Simulation summary

* triclinic Y4CoCr3O12 (P-1, No. 2): r2SCAN+U VB effective density of states at room temperature 1.5e+20 cm^-3, energy separation to the next valence band of the same spin 0.04 eV, energy separation between the spin-up and spin-down valence-band maxima 0.05 eV
* triclinic Ce2Te4O11Cl2 (P-1, No. 2): r2SCAN meta-GGA VB effective density of states at room temperature 3.5e+19 cm^-3, energy separation ΔE to the next valence band 0.13 eV
* In3UBr7 (P1): r2SCAN+U VB effective density of states at room temperature 8.9e+19 cm^-3, energy separation to the next valence band of the same spin 0.20 eV, energy separation between the spin-up and spin-down valence-band maxima 0.13 eV
* monoclinic Na3YNp2S6 (C2/m, No. 12): r2SCAN meta-GGA VB effective density of states at room temperature 6.5e+19 cm^-3, energy separation to the next valence band of the same spin 0.00 eV, energy separation between the spin-up and spin-down valence-band maxima 2.15 eV
* trigonal RbAgNpBr6 (P-31c, No. 163): r2SCAN+rVV10 VB effective density of states at room temperature 3.5e+20 cm^-3, energy separation to the next valence band of the same spin 0.00 eV, energy separation between the spin-up and spin-down valence-band maxima 0.15 eV
* monoclinic In3NpBr7 (Cm, No. 8): r2SCAN+rVV10 VB effective density of states at room temperature 1.1e+19 cm^-3, energy separation to the next valence band of the same spin 0.35 eV, energy separation between the spin-up and spin-down valence-band maxima 0.10 eV
* trigonal AgMgCrF6 (P-31c, No. 163): r2SCAN+U VB effective density of states at room temperature 1.2e+21 cm^-3, energy separation to the next valence band of the same spin 0.00 eV, energy separation between the spin-up and spin-down valence-band maxima 0.08 eV
* trigonal LiInNpCl6 (P-31c, No. 163): r2SCAN+rVV10 VB effective density of states at room temperature 2.5e+19 cm^-3, energy separation to the next valence band of the same spin 0.12 eV, energy separation between the spin-up and spin-down valence-band maxima 0.05 eV
* triclinic Mn3O2F4 (P-1, No. 2): r2SCAN+U VB effective density of states at room temperature 2.1e+20 cm^-3, energy separation to the next valence band of the same spin 0.00 eV, energy separation between the spin-up and spin-down valence-band maxima 1.60 eV
* monoclinic CsCoRhCl6 (C2, No. 5): r2SCAN+U+rVV10 VB effective density of states at room temperature 2.7e+20 cm^-3, energy separation to the next valence band of the same spin 0.02 eV, energy separation between the spin-up and spin-down valence-band maxima 0.04 eV
* RbPu2F7 (Cmmm): r2SCAN meta-GGA VB effective density of states at room temperature 2.9e+21 cm^-3, energy separation to the next valence band of the same spin 0.00 eV
* orthorhombic WMoO4 (Cmmm, No. 65): r2SCAN+U VB effective density of states at room temperature 5.2e+19 cm^-3, energy separation to the next valence band of the same spin 1.54 eV, energy separation between the spin-up and spin-down valence-band maxima 2.27 eV
* monoclinic In2NpI4Br2 (C2/m, No. 12): r2SCAN+rVV10 VB effective density of states at room temperature 3.6e+19 cm^-3, energy separation to the next valence band of the same spin 0.15 eV, energy separation between the spin-up and spin-down valence-band maxima 0.21 eV
* Ca2AlTiO5 (Cc): r2SCAN+U VB effective density of states at room temperature 9.8e+20 cm^-3, energy separation to the next valence band of the same spin 0.00 eV, energy separation between the spin-up and spin-down valence-band maxima 2.99 eV
* Cs2AgGdBr6 (Fm-3m): r2SCAN+rVV10 VB effective density of states at room temperature 2.5e+20 cm^-3, energy separation to the next valence band of the same spin 0.00 eV, energy separation between the spin-up and spin-down valence-band maxima 0.05 eV
* tetragonal ZnPaMo2O8 (I-4, No. 82): r2SCAN+U VB effective density of states at room temperature 2.5e+19 cm^-3, energy separation to the next valence band of the same spin 0.33 eV, energy separation between the spin-up and spin-down valence-band maxima 1.70 eV